Simulation summary

Compound & Space group & System & Functional & Remark & Result & lab value \\
\hline
LiAmCl$_{4}$ & I4$_{1}$/a & - & r2SCAN & - & net magnetic moment μ 1.00 Bohr magnetons per atom & - \\
Nb$_{3}$Si$_{5}$C$_{8}$ & P3m1 & - & optPBE-vdW & - & N(E) within ~0.4 eV of E$_{F}$ 0.366 states/eV per atom & - \\
monolayer WSe$_{2}$ covered by a-Hf$_{0.9}$Tb$_{0.1}$O$_{1.95}$ & - & - & r2SCAN & a learned potential made the glass; this method failed its lab check & mass density of the insulator 9.005 g cm⁻³; ε$_{∞}$ of the gate dielectric 4.143 & - \\
BaEuAg$_{2}$Se$_{2}$F$_{2}$ & P4mm & - & r2SCAN & - & Ag 4d partial density of states at the Fermi level per eV per Ag atom 0.001; Ba 5d partial density of states at the Fermi level per eV per Ba atom 0.001; Eu 5d partial density of states at the Fermi level per eV per Eu atom 0.005; Eu 4f partial density of states at the Fermi level per eV per Eu atom 1.15; Se 4p partial density of states at the Fermi level per eV per Se atom 0.004; F 2p partial density of states at the Fermi level per eV per F atom 0.002 & - \\
Rb$_{3}$Cu$_{2}$MnBr$_{8}$ & P$\bar{3}$m1 & - & r2SCAN+U+rVV10 & - & closest Cu–Br contact distance 2.29 angstrom; closest Mn–Br contact distance 2.64 angstrom; closest Rb–Br contact distance 3.23 angstrom & - \\
C$_{16}$H$_{13}$N$_{3}$ & P$\bar{1}$ & - & r2SCAN+rVV10 & - & volume per atom 9.1 A^3/atom & - \\
KAlAs$_{2}$O$_{7}$ & P$\bar{1}$ & (1$\bar{1}$0) surface, terminated by 2 O, with 2 O and Al beneath & r2SCAN & - & occupied surface-state energy relative to the VBM 0.42 eV; half the trace of the surface stress tensor (tensile positive) 0.8 N/m & - \\
CsTe$_{4}$ & Pbcm & - & r2SCAN+rVV10 & - & modulus of elasticity in shear 5 GPa; Young's modulus (Y) 13 GPa & - \\
YGa on Ge(001) & - & - & r2SCAN & - & interfacial energy σ -0.33 J m⁻² & - \\
Pb$_{2}$Ti$_{3}$O$_{8}$ & C2/m & point defect N$_{O}$, Wyckoff position 4i (0.09, 0, 0.4), at the chemical potential limit that most favours the defect & r2SCAN+rVV10 with HSE06 band edges & further charges may be stable & formation energy (E$_{F}$ = E$_{g}$/2) 1.86 eV & - \\
SnGe$_{2}$O$_{6}$ & C2/c & conduction-band electrons & r2SCAN + SOC & - & thermoelectric power (TEP) at 600 K with doping of 1e+18 per cubic centimetre -448 μV/K; thermoelectric power (TEP) at 600 K with doping of 1e+19 per cubic centimetre -254 μV/K; thermoelectric power (TEP) at 600 K with doping of 1e+20 per cubic centimetre -94 μV/K & - \\
AgAlS$_{2}$ & P$\bar{4}$m2 & under an applied pressure of 0.5 GPa & r2SCAN & - & lowest zone-centre optic mode frequency (negative when imaginary) 63.81 cm-1; one-third of the trace of the high-frequency dielectric tensor 5.275; polarization-averaged long-wavelength refractive index 2.297; linear birefringence (e-ray index minus o-ray index) 0.136 & AgAlS2 (chalcopyrite, I-42d) at ambient pressure: refractive index = 2.3 \\
HfCuAl$_{2}$ & Cmcm & - & r2SCAN & - & ρλ along the worst axis 19.0 ×10⁻¹⁶ Ω m² & - \\
AgHg$_{2}$GaS$_{4}$ & I$\bar{4}$2m & point defect La$_{Hg}$, Δμ at the growth limit of lowest defect ΔH$_{f}$ & r2SCAN with HSE06 band edges & - & defect formation energy of the +1 charge state for E$_{F}$ at the valence band edge 0.16 eV; defect formation energy of the 0 charge state for E$_{F}$ at the valence band edge 1.34 eV & - \\
Tl$_{2}$TeSe$_{4}$ & C2/m & - & r2SCAN+rVV10 & - & volume per atom 29.1 A^3/atom & - \\
Ba$_{2}$Ir$_{2}$As$_{2}$N & P$\bar{1}$ & - & r2SCAN & - & mean Bader basin volume V$_{Bader}$ of Ba 26.2 Å^3; mean Bader basin volume V$_{Bader}$ of Ir 22.4 Å^3; mean Bader basin volume V$_{Bader}$ of As 24.1 Å^3; mean Bader basin volume V$_{Bader}$ of N 12.4 Å^3 & - \\
h-BN & P63/mmc & - & GW (G₀W₀@r2SCAN) & - & theoretical E$_{gap}$ 5.67 eV & band gap = 5.9 eV (hexagonal) \\
zircon-type SmVO$_{4}$ & - & calculated at 600 K & r2SCAN & - & phonon frequency below which 50% of the heat is carried 63 cm-1; phonon frequency below which 90% of the heat is carried 180 cm-1 & - \\
ErZnSn$_{2}$ & P4/nmm & - & r2SCAN & - & Er 5d partial density of states at the Fermi level per eV per Er atom 0.60; Zn 3d partial density of states at the Fermi level per eV per Zn atom 0.010; Sn 5s partial density of states at the Fermi level per eV per Sn atom 0.042; Sn 5p partial density of states at the Fermi level per eV per Sn atom 0.34 & - \\
Zr$_{4}$AgZn$_{5}$ & P4/mmm & - & r2SCAN & - & abs. cross section per particle volume (small sphere in water, 400–700 nm) 14 μm²/μm³; abs. cross section per particle volume (small sphere in water, 700–1350 nm) 4.5 μm²/μm³ & - \\
TiRh$_{4}$Pt & F$\bar{4}$3m & - & SevenNet-l3i5 (machine-learned potential) & - & lowest zone-centre optic mode frequency (negative when imaginary) -112.8 cm-1 & - \\
Cs$_{2}$CaYbAs$_{2}$ & P$\bar{4}$m2 & - & r2SCAN+rVV10 & - & principal EFG component V$_{zz}$ at the Cs site -2.84 ×10²¹ V/m²; asymmetry parameter η of the Cs EFG tensor 0.12; Cs quadrupolar coupling magnitude 0.235 MHz; highest zero-field quadrupole resonance frequency of the Cs nuclei 0.050 MHz; principal EFG component V$_{zz}$ at the Ca site 2.40 ×10²¹ V/m²; asymmetry parameter η of the Ca EFG tensor 0.00 & - \\
ordered K$_{0.5}$Na$_{0.5}$AlSb$_{4}$ & P2$_{1}$/m & - & r2SCAN+rVV10 & - & r2SCAN phonon thermal conductivity in the a direction at room temperature from Boltzmann transport theory 0.49 W/mK; κ$_{lat}$,b (300 K, BTE, r2SCAN) 1.95 W/mK; c-axis lattice thermal conductivity at room temperature from the Boltzmann transport equation with r2SCAN 0.50 W/mK; phonon mean-free-path at a normalised accumulated thermal conductivity of 0.5 at room temperature (Peierls–Boltzmann equation, r²SCAN) 11.2 nm; isotropic average of the lattice thermal conductivity tensor at room temperature without isotopic disorder (phonon Boltzmann equation, r2SCAN meta-GGA) 0.99 W/mK; relative weight of four-phonon processes in the scattering of heat-conducting phonons at room temperature (r2SCAN Boltzmann transport) 18.2 % & - \\
La$_{3}$Pd$_{4}$Ga$_{4}$ & Immm & - & r2SCAN & - & L* (CIELAB colour) 78; a* value -1; b* coordinate in CIELAB colour space 1; C* (CIELAB color) 2 & - \\